First-principles data

scheelite-type LiYMo2O8 (I-4) by r²SCAN with independent particles and HSE06's gap, where absorption reaches 1 per μm → photon energy at α = 1 × 10⁴ cm⁻¹ 4.89 eV
V3MoO6 (R3), gap: HSE06, wavelength: 589, thickness: 50 by r²SCAN+U with independent particles and HSE06's gap, where absorption reaches 1 per μm (remark: by direct transitions alone, 0.21 eV above the indirect gap) → photon energy at α = 1 × 10⁴ cm⁻¹ 2.14 eV
Ni7O8 (Fm-3m), gap: own, wavelength: 589, thickness: 500 by r²SCAN+U with independent particles and r²SCAN+U's gap, where absorption reaches 1 per μm (remark: by direct transitions alone, 0.47 eV above the indirect gap) → photon energy at α = 1 × 10⁴ cm⁻¹ 1.91 eV